Calculated properties

We ran hybrid DFT (HSE06) on free holes in TbMoO4Cl [No. 12] and found that its (S²σ/τ)_max at T = 300 K is 26 ×10¹⁰ W/(m K² s), its (S²σ/τ)_max at T = 600 K is 36 ×10¹⁰ W/(m K² s) and its (S²σ/τ)_max at T = 900 K is 41 ×10¹⁰ W/(m K² s).